First-principles data

Crystal; Space group; System; Theory; Result
iridium diphosphide (IrP₂); P2₁/c, No. 14; silicon atom occupying a phosphorus lattice site, Wyck. 4e, frac. coords [0.34, 0.62, 0.13]; HSE06; "E(0/-1) - E_VBM 0.02 eV; E_CBM - E(0/-1) 1.15 eV"
AlLaBr₆; C2/c, No. 15; -; r²SCAN; formation energy -1.74 eV per atom
Al₂V₂Nb; C2/m, No. 12; -; r²SCAN; electronic DOS at the Fermi energy 0.44 per eV per atom
ordered Ti₅Ta₀.₅Nb₀.₅; C2/m, No. 12; (001) in-plane biaxial strain of +3.6%, no out-of-plane cell relaxation; HSE12s; DOS within ~0.4 eV of EF 1.168 states/eV per atom